{"compound": "Ni₂FeBe", "space_group": "No. 123", "method": "PET-OMat-S (machine-learned potential)", "cell volume (Z = 1) [Å³]": 40.21}
{"compound": "Hf3TiO8", "space_group": "Immm", "method": "SevenNet-0 (machine-learned potential)", "cell volume [Å³]": 293.2, "number of atoms in the cell": 24, "volume per atom [Å³]": 12.22}
{"compound": "Co₃Pt₂", "space_group": "No. 164", "method": "SevenNet-0 (machine-learned potential)", "cell volume (Z = 1) [Å³]": 74.89}
{"compound": "wurtzite BP", "space_group": "No. 186", "method": "PET-OMat-S (machine-learned potential)", "cell volume (Z = 2) [Å³]": 47.09}
{"compound": "In₂AlN₂P", "space_group": "No. 44", "method": "MACE-MPA-0 (machine-learned potential)", "cell volume (12 atoms) [Å³]": 202.3, "volume per atom [Å³]": 16.86}
{"compound": "HfO2", "space_group": "Pmn21", "method": "r2SCAN+D3(BJ)-ATM", "cell volume [Å³]": 66.57, "number of formula units Z": 2, "volume per atom [Å³]": 11.09}
{"compound": "Li₂H", "space_group": "No. 164", "method": "DFT-PBEsol", "cell volume (Z = 1) [Å³]": 34.44}
{"compound": "Mn2CrWO6", "space_group": "P1", "method": "r2SCAN+U", "cell volume [Å³]": 111.9, "number of formula units Z": 1, "volume per atom [Å³]": 11.19}